Sr₃Ca₄Sn₃N₂ (Cmmm); r²SCAN; bulk modulus B0 47 GPa
amorphous lanthanum-silicon-oxygen (18.2 at.% La, 18.2 at.% Si and 63.6 at.% O), carbon incorporated on the silicon site, mean across sites; HSE06 (remark: this method missed its lab check; a learned potential made the glass; only 2 of 6 sites gave a value); vertical charge transition level above the VBM, charge +1 to 0 2.63 eV; unrelaxed charge transition level, energy below E_CBM, +1 → 0 in the +1 geometry 3.29 eV
ZrMnSb2 (P-3m1); r²SCAN; Zr-4d N(EF) per eV per Zr atom 0.74; Mn-3d N(EF) per eV per Mn atom 0.31; Sb-5s N(EF) per eV per Sb atom 0.012; Sb-5p N(EF) per eV per Sb atom 0.22
Rb2LiInBr6 (Fm-3m); r²SCAN+rVV10; ΔHf -1.57 eV atom⁻¹